First-principles data

orthorhombic CHN in Imm2 by PET-MAD-S 1.6+D3(BJ) (machine-learned potential) -> cell volume (Z = 2) 80.87 Å³
Ba₃Ge₄P₆ in P2₁/m by r2SCAN+rVV10 -> volume of the conventional unit cell (26 atoms) 654.7 Å³
WAl2Mo2C5 in R3m by SevenNet-0 (machine-learned potential) -> cell volume V (hexagonal axes) 312.4 Å³, number of atoms in the cell 30, volume per atom 10.41 Å³
Sc₃SnC₂ in P6₃/mmc by DFT-PBEsol -> unit cell volume 194.0 Å³, number of atoms in the cell 12
NiPdGe in P6̄2m by DFT-r2SCAN -> cell volume V 120.3 Å³, number of atoms in the cell 9, volume per atom 13.37 Å³
SrAgMnAs₂ in I4̄m2 by DFT-r2SCAN -> cell volume (Z = 2) 222.4 Å³
Ta₃₇Se₃₀ in Pm by r2SCAN+rVV10 -> unit cell volume (Z = 1) 1357 Å³
Sc₃Cu₂Ga in P3̄m1 by DFT-r2SCAN -> unit cell volume 105.2 Å³, number of formula units Z 1
Ti₂CO in R3̄m by DFT-PBEsol -> conventional cell volume (hexagonal axes) 117.5 Å³, number of formula units Z 3
HfSn₃O₈ in Pmmm by DFT-r2SCAN -> unit cell volume 146.7 Å³, number of atoms in the cell 12
TiN by DFT-PBEsol -> unit-cell volume 74.83 Å³, number of atoms in the cell 8, volume per atom 9.354 Å³
CuAgSi₄Sb₆ in Cm by DFT-PBEsol -> unit cell volume 648.5 Å³, number of atoms in the cell 24
HfSiO4 in P-4m2 by DFT-PBEsol -> volume of the unit cell 59.03 Å³, number of atoms in the cell 6
Sc8AsPBi6 in Immm by DFT-PBEsol -> unit cell volume 777.6 Å³, number of formula units Z 2
In₅AlAsP₅ in R3 by DFT-r2SCAN -> unit cell volume (hexagonal axes) 906.5 Å³, number of formula units Z 3
NaLiRb₂S₂ in C2 by DFT-PBEsol -> volume of the unit cell 346.6 Å³, number of atoms in the cell 12
Ni₃Pt₂Ag in Cm by DFT-PBEsol -> unit-cell volume 158.1 Å³, number of formula units Z 2, volume per atom 13.18 Å³
33R-SiC by PET-OMat-S (machine-learned potential) -> volume of the conventional unit cell (hexagonal axes) 692.1 Å³, number of atoms in the cell 66, volume per atom 10.49 Å³
RhCo2Cu2Al in Imm2 by PET-OMat-S (machine-learned potential) -> unit cell volume (Z = 2) 149.7 Å³
TaVMo₂O₁₁ in R3m by SevenNet-0+D3(BJ) (machine-learned potential) -> unit-cell volume (hexagonal axes, Z = 3) 673.0 Å³
LaYSc8Ga2N12 in C2/m by DFT-PBEsol -> conventional cell volume 571.0 Å³, number of atoms in the cell 48, volume per atom 11.90 Å³
β-Tl₂TeO₃ by r2SCAN+rVV10 -> volume of the unit cell 481.9 Å³, number of formula units Z 4
TlBaLaSc₂Se₂S₄ in P1̄ by DFT-r2SCAN -> volume of the unit cell 558.4 Å³, number of formula units Z 2
Ga4AlAsSb4 in R3m by HISS -> conventional cell volume (hexagonal axes) 818.5 Å³, number of formula units Z 3